First-principles data

BiY$_{5}$Te$_{4}$ (I4/mmm, tetragonal) by r2SCAN+rVV10 => electrons per atom (filled shells, Y 4d) 2.2, electrons per atom (filled shells, Bi 6s) 1.6, band centre from the Fermi level (filled shells, Bi 6s) -11.63 eV, electrons per atom (filled shells, Bi 6p) 3.9, band centre from the Fermi level (filled shells, Bi 6p) -3.04 eV, electrons per atom (filled shells, Te 5s) 1.6
AlIn$_{3}$As$_{4}$ (P1, triclinic) by LDA => volume 26.4 Å³ per atom
Zr$_{2}$SeS$_{3}$ (C2/m, monoclinic) by HSE06+SOC => undoped conductivity over relaxation time (best conducting, 600 K) 4.9e-05 ×10¹⁸ per Ω m s, undoped conductivity over relaxation time (best conducting, 900 K) 0.0059 ×10¹⁸ per Ω m s, undoped conductivity over relaxation time (second, 600 K) 4.6e-05 ×10¹⁸ per Ω m s, undoped conductivity over relaxation time (second, 900 K) 0.0052 ×10¹⁸ per Ω m s, undoped conductivity over relaxation time (third, 600 K) 2.2e-05 ×10¹⁸ per Ω m s, undoped conductivity over relaxation time (third, 900 K) 0.0028 ×10¹⁸ per Ω m s
Ti$_{5}$Si$_{2}$P$_{2}$ (Cmce, orthorhombic) by r2SCAN => interband ε2 (3 eV) 15, interband ε2 (5 eV) 11
V3H4 (Fd-3m) by r2SCAN, with independent particles => film's extinction coefficient k at 365 nm 3.00, film's refractive index n at 365 nm 1.90
ZnRh$_{3}$Sr$_{2}$Sb$_{4}$ (P-4m2, tetragonal) by r2SCAN => quadrupole coupling size (Zn) 3.95 MHz, highest NQR line (Zn) 1.18 MHz
Al$_{3}$Co$_{3}$Ru$_{3}$ZrHf$_{2}$ (Imm2, orthorhombic) by HSE06 => energy of formation -0.72 eV per atom
Ba$_{4}$GeP (P4/mmm, tetragonal) by r2SCAN => energy of formation -0.83 eV per atom
SnZnRh$_{2}$ (P4/mmm, tetragonal) by r2SCAN => energy of formation -0.48 eV per atom
GaMg$_{2}$CuSe$_{4}$ (I-42m, tetragonal), zinc at the gallium position, in the growth regime where the defect forms most readily by r2SCAN with HSE06 band edges (remark: further charges may be stable) => formation energy with Fermi level in mid gap 0.25 eV
Ga$_{2}$CuAsTe$_{2}$ (I-4m2, tetragonal), nitrogen at the tellurium position, in the growth regime where the defect forms most readily by r2SCAN+rVV10 with HSE06 band edges => formation energy with Fermi level at valence band top (charge 0) 2.67 eV, formation energy with Fermi level at valence band top (charge -1) 2.71 eV
Cd$_{3}$BeS$_{2}$Se$_{2}$ (R3m, rhombohedral) by PBEsol (remark: doubtful) => static permittivity 10.2
InRbP$_{2}$O$_{7}$ (P2$_{1}$/c, monoclinic), at T = 300 K by r2SCAN => lattice thermal conductivity within one 100 nm grain (b) 0.75 W/(m K)
orthorhombic SiS$_{2}$ (Ibam, orthorhombic), electron transport by r2SCAN+SOC => Seebeck coefficient at 600 K (doping 1e+18 per cm³) -627 μV/K, Seebeck coefficient at 600 K (doping 1e+19 per cm³) -429 μV/K, Seebeck coefficient at 600 K (doping 1e+20 per cm³) -235 μV/K, Seebeck coefficient at 600 K (doping 1e+21 per cm³) -77 μV/K
rutile VO2 (P42/mnm), (101) surface, 7.2 Å film by r2SCAN => work function 5.13 eV [measured: VO2 (P21/c): work function 4.81 eV]
ZrLi$_{2}$Cl$_{6}$ (R-3, rhombohedral) by r2SCAN+rVV10 shifted to the HSE06 gap => onset of direct absorption at 1 per μm 4.94 eV, calculated onset above band gap 0.11 eV, onset of direct absorption at 10 per μm 5.09 eV, direct absorption at 589 nm 0.00 per μm, efficiency of an ideal solar cell 0.5 μm thick by direct absorption 0.0 %